r²SCAN run on ZrTi2Ni3PdAs4 (Pm, monoclinic) finished: electrons per atom (filled shells, Pd 4d) = 9.2, band centre from the Fermi level (filled shells, Pd 4d) = -3.89 eV, electrons per atom (filled shells, As 4s) = 1.6, band centre from the Fermi level (filled shells, As 4s) = -12.24 eV, electrons per atom (filled shells, As 4p) = 3.8, band centre from the Fermi level (filled shells, As 4p) = -4.41 eV